Crystal	Space group	Case	Functional	Volume [Å³/atom]
copper(I) tetracyanoborate (CuBC4N4)	P-43m, #215	biaxial ε∥ = -1.6%, (001) plane	PET-MAD-S 1.6 (machine-learned potential)	15.6